* RbFr<sub>2</sub>SiF<sub>7</sub> [Cmmm]: DFT-r2SCAN formation energy per atom -3.29 eV/atom
* CuMgSb [P6<sub>3</sub>/mmc]: DFT-r2SCAN formation energy per atom -0.15 eV/atom
* AlB2-type CrB<sub>2</sub> [P6/mmm]: rev-vdW-DF2 formation energy per atom -0.35 eV/atom; vs measured: formation enthalpy = -30 kcal/mol (298 K)
* Cs2ReI4Cl2 [C2/m]: r2SCAN+rVV10 formation energy per atom -1.15 eV/atom
* ZrBa<sub>2</sub>S<sub>2</sub>Se<sub>2</sub> [I4/mmm]: PET-OMat-S (machine-learned potential) formation energy per atom -1.88 eV/atom
* Ga<sub>4</sub>AlP<sub>2</sub>Bi<sub>3</sub> [Cm]: TPSS (remark: doubtful: it includes the strain energy of another functional's geometry) formation energy per atom -0.08 eV/atom
* RbFrO<sub>4</sub> [C2/m]: DFT-PBEsol formation energy per atom -0.80 eV/atom
* BaSiO3 [P21/c]: DFT-r2SCAN formation energy per atom -3.22 eV/atom; vs measured: BaSiO3 (P212121): formation enthalpy = -389.18 kcal/mol (298 K)
* ZnCa<sub>3</sub>SrSi<sub>7</sub> [P-6m2]: DFT-r2SCAN formation energy per atom -0.42 eV/atom
* Cd<sub>3</sub>Pb<sub>2</sub>SeTe<sub>4</sub> [I4mm]: MACE-MPA-0 (machine-learned potential) formation energy per atom -0.35 eV/atom
* Pt2InGa3 [Pmc21]: DFT-r2SCAN formation energy per atom -0.52 eV/atom
* Sc<sub>4</sub>SnCBi [Cmcm]: DFT-r2SCAN formation energy per atom -0.85 eV/atom